Simulation summary

compound & symmetry & case & method & remark & result \\
\hline
KCuO2 & Cmcm & temperature: 300, mass of: K, mass: 14.0 & Boltzmann equation in r2SCAN+U, with K's mass set to 14 & - & mean lattice thermal conductivity at 300 K by the Boltzmann equation in r2SCAN+U, with one element's mass changed 7.59 W/(m K); lattice thermal conductivity in its best direction at 300 K by the Boltzmann equation in r2SCAN+U, with one element's mass changed 16.47 W/(m K); lattice thermal conductivity in its worst direction at 300 K by the Boltzmann equation in r2SCAN+U, with one element's mass changed 2.46 W/(m K); ratio of the best direction's lattice thermal conductivity to the worst's at 300 K by the Boltzmann equation in r2SCAN+U, with one element's mass changed 6.69; mean lattice thermal conductivity with one isotope of each element at 300 K by the Boltzmann equation in r2SCAN+U, with one element's mass changed 7.65 W/(m K); mean width of the phonons, as a share of their frequency, at 300 K by the Boltzmann equation in r2SCAN+U, with one element's mass changed 2.59 % \\
TmCuO2 & R-3m & temperature: 300, mass of: Tm, mass: 27.0 & Boltzmann equation in r2SCAN+U, with Tm's mass set to 27 & - & mean lattice thermal conductivity at 300 K by the Boltzmann equation in r2SCAN+U, with one element's mass changed 27.47 W/(m K); lattice thermal conductivity in its best direction at 300 K by the Boltzmann equation in r2SCAN+U, with one element's mass changed 30.59 W/(m K); lattice thermal conductivity in its worst direction at 300 K by the Boltzmann equation in r2SCAN+U, with one element's mass changed 25.91 W/(m K); ratio of the best direction's lattice thermal conductivity to the worst's at 300 K by the Boltzmann equation in r2SCAN+U, with one element's mass changed 1.18; mean lattice thermal conductivity with one isotope of each element at 300 K by the Boltzmann equation in r2SCAN+U, with one element's mass changed 28.22 W/(m K); mean width of the phonons, as a share of their frequency, at 300 K by the Boltzmann equation in r2SCAN+U, with one element's mass changed 1.10 % \\
RaCu2O3 & Cmmm & temperature: 300, mass of: Ra, mass: 87.6 & Boltzmann equation in r2SCAN+U, with Ra's mass set to 87.6 & without scattering by spins & mean lattice thermal conductivity at 300 K by the Boltzmann equation in r2SCAN+U, with one element's mass changed 6.50 W/(m K); lattice thermal conductivity in its best direction at 300 K by the Boltzmann equation in r2SCAN+U, with one element's mass changed 9.10 W/(m K); lattice thermal conductivity in its worst direction at 300 K by the Boltzmann equation in r2SCAN+U, with one element's mass changed 3.52 W/(m K); ratio of the best direction's lattice thermal conductivity to the worst's at 300 K by the Boltzmann equation in r2SCAN+U, with one element's mass changed 2.58; mean lattice thermal conductivity with one isotope of each element at 300 K by the Boltzmann equation in r2SCAN+U, with one element's mass changed 6.53 W/(m K); lattice thermal conductivity along a at 300 K by the Boltzmann equation in r2SCAN+U, with one element's mass changed 9.10 W/(m K) \\